## Ti2MoAl (I4/mmm)
r²SCAN results
unit cell volume (Z = 4): 254.1 Å³
volume per atom: 15.88 Å³